Simulation summary

crystal	space group	theory	remark	result
CsSb	P212121	r²SCAN+rVV10 and r²SCAN	signs depend on the cell's orientation	e14 0.05 C/m2; e25 0.17 C/m2; e36 -0.01 C/m2
C4H5LiO6	P21	r²SCAN+rVV10 and r²SCAN	signs depend on the cell's orientation	e14 -0.03 C/m2; e16 -0.13 C/m2; e21 -0.09 C/m2; e22 -0.03 C/m2; e23 -0.06 C/m2; e25 0.01 C/m2
Na3ReO5	P3_121	r2SCAN	signs depend on the cell's orientation	e11 0.37 C/m2; e14 -0.05 C/m2
CuCd2GaSe4	I-42m	r²SCAN+rVV10 and r²SCAN	signs depend on the cell's orientation	e14 -0.22 C/m2; e36 -0.10 C/m2
Y3Cu3Sb4	I-43d	r2SCAN	signs depend on the cell's orientation	e14 -0.74 C/m2
strontium gallate	P2_1	r2SCAN	signs depend on the cell's orientation	e34 0.17 C/m2; e36 -0.08 C/m2
Sr3Ga3Ge2SbO14	P321	r2SCAN	signs depend on the cell's orientation	e11 -0.38 C/m2; e14 0.03 C/m2
V4SiTe4S4	F-43m	r²SCAN and PBEsol+U	signs depend on the cell's orientation	e14 -0.03 C/m2
Mg2Cd2Te3Se	C2	r²SCAN+rVV10 and r²SCAN	signs depend on the cell's orientation	e14 0.07 C/m2; e16 -0.11 C/m2; e21 -0.14 C/m2; e22 -0.01 C/m2; e23 0.09 C/m2; e25 0.09 C/m2
AgCuIn2Sn2S8	Imm2	r2SCAN	signs depend on the cell's orientation	e15 0.10 C/m2; e24 -0.17 C/m2; e31 0.10 C/m2; e32 -0.12 C/m2; e33 -0.02 C/m2
Ni2FeGeO6	P1	r²SCAN+U and HSE06	signs depend on the cell's orientation	e31 0.30 C/m2; e32 0.36 C/m2; e33 0.25 C/m2; e34 -0.30 C/m2; e35 0.10 C/m2; e36 -0.06 C/m2
SrCaTi2Ge2O10	P21	r2SCAN	signs depend on the cell's orientation	e34 -0.45 C/m2; e36 0.34 C/m2